Calculated properties

Calculations on KAlSeTe (I2₁2₁2₁) (+2.4% axial strain in the [010] direction) with r2SCAN (remark: without LO-TO splitting) yield a top optical phonon of 374 cm-1.